First-principles data

| Crystal | Symmetry | Functional | Result |
|---|---|---|---|
| Sn₂CrO₅ | P1̄ | r2SCAN+U | cell volume V (16 atoms) 197.3 Å³ |
| Al₂Tb₃ | P4₂/mnm | r²SCAN | cell volume V 520.6 Å³; number of atoms in the cell 20 |